{"compound": "monoclinic La6Sn2AsSe3", "space_group": "C2/m, #12", "method": "r2SCAN+rVV10", "worst-axis ρ0λ [×10⁻¹⁶ Ω m²]": 54.9}
{"compound": "K2SrPuF8", "space_group": "I-4m2", "method": "DFT-r2SCAN", "Pu magnetic moment [Bohr magnetons]": 3.61}
{"compound": "NiPt3Si4", "space_group": "P21/m", "system": "at 300 K", "method": "DFT-r2SCAN", "cubic-to-harmonic force ratio in percent at classical thermal displacements": 18, "4ph percentage of the scattering rate of heat-carrying modes": 8, "off-diagonal contribution to lattice thermal conductivity in percent": 4}
{"compound": "Si4GeC3", "space_group": "P-43m", "system": "+1.6% biaxial strain in the (001) plane", "method": "DFT-r2SCAN", "min. optical phonon freq. at Γ (imag. as negative) [cm^-1]": 215.6}
{"compound": "tetragonal LaSnSb2", "space_group": "P4/mmm, #123", "method": "r2SCAN+rVV10", "ε2 at 3 eV excluding the intraband (Drude) term": 14, "ε2 at 5 eV excluding the intraband (Drude) term": 6.0}
{"compound": "monoclinic Tl3BiPu2S6", "space_group": "C2/m, #12", "method": "r2SCAN+rVV10", "formation energy per atom [eV atom⁻¹]": -1.18}
{"compound": "Sn(100)/W2B(101) (CuAl2 type)", "method": "r2SCAN+rVV10", "interfacial work of separation [J m-2]": 2.91, "adhesion energy Wad (capped at twice the metal's surface energy) [J m-2]": 1.19, "Young's contact angle [°]": 0, "equilibrium interfacial distance d0 [Å]": 1.92}
{"compound": "trigonal BaYPt2Zn2", "space_group": "P-3m1, #164", "method": "DFT-r2SCAN", "R(450 nm) [%]": 43, "R(550 nm) [%]": 60, "R(633 nm) [%]": 62, "R(650 nm) [%]": 62}